With DFT-HSE06, we obtain for monoclinic VMo<sub>2</sub>S<sub>4</sub> [C2/m] an effective mass of holes m<sub>h</sub> along the highest-mass direction of 3.1 m0, a density of states effective mass of holes of 2.7 m0 and a 300 K effective density of valence-band states N<sub>V</sub> of 1.1e+20 cm⁻³.